TiSi3O8 (Cmmm) / evGW0@r2SCAN / calculated E_g 4.73 eV
LiMg4CrF12 (P21212) / HSE / calculated E_g 6.01 eV
LiCaInF6 (P3) / r²SCAN / calculated E_g 5.38 eV
Sc2NiIn (P4/mmm) / r²SCAN / calculated E_g 0.00 eV
Tl2BaLa2O7 (P42/mnm) / r²SCAN / calculated E_g 0.81 eV
BiInSnGeTe6 (P-3) / HSE / calculated E_g 1.10 eV
CsNaU2O7 (P4/mmm) / HSE / calculated E_g 3.57 eV
NaLiBe2Sb2 (P-3m1), +2.4% uniaxial strain along [11-20] / HSE / calculated E_g 1.33 eV
Ti3Ru (Fm-3m) / GGA-PBEsol / calculated E_g 0.00 eV
Ag3ReBr7 (Cm) / HSE / calculated E_g 2.27 eV
RaFeTeO6 (P312) / HSE / calculated E_g 1.45 eV
LaAgNiZn (R3m), on the lattice of LaRhNiZn / HSE / calculated E_g 0.00 eV
Ca2TeF2 (I4/mmm) / HSE / calculated E_g 2.26 eV
Ti3SiO (Pm-3m) / r²SCAN / calculated E_g 0.00 eV
In4Ga3N6Sb (R3m) / SOGGA11 / calculated E_g 0.00 eV
ordered Cs2CaTe1.5S0.5 (Cm) / HSE / calculated E_g 2.97 eV